[r2SCAN+rVV10] BeB12N2 in C2/c, No. 15: volume of the unit cell (60 atoms) = 423.6 Å³, volume per atom = 7.060 Å³